First-principles data

| compound | symmetry | method | result |
|---|---|---|---|
| lanthanum zirconate pyrochlore | - | r²SCAN | unit-cell volume (Z = 8) 1265 Å³ |
| Cl3Gd4NS3 | P6_3mc, hexagonal | r²SCAN | unit-cell volume (22 atoms) 484.0 Å³ |
| Al5Mn6Si6 | I4mm, tetragonal | r²SCAN+rVV10 | unit-cell volume 400.2 Å³; number of formula units Z 2; volume per atom 11.77 Å³ |
| face-centered cubic iridium | - | LDA | unit-cell volume (4 atoms) 55.38 Å³; volume per atom 13.84 Å³ |